Calculated properties

formula	space group	case	theory	linear specific heat coefficient γ [mJ/(mol K²)]
rhombohedral Hf4 Mo1	R-3m, No. 166	using the Ta<sub>4</sub>Mo cell parameters	PBEsol+DMFT	11.205
V2AuC	R-3m	-	PBEsol+DMFT	5.984